r²SCAN shifted to the HSE06 gap predicts that Y3NS3 (P21/c) has a refractive index along the b axis at 589 nm of 2.48, a real part of the refractive index at 589 nm with the electric field 46° off the a axis of 2.51 and a 589 nm refractive index for polarization 30° off the c-axis of 2.53.

r²SCAN+rVV10 shifted to the HSE06 gap gives monoclinic C20H8S2 (P21/c, no. 14) a refractive index along the b axis at 589 nm of 2.39, a 589 nm refractive index for polarization 7° off the c-axis of 2.57 and a refractive index at 589 nm for light polarized almost perpendicular to the bc plane of 2.77.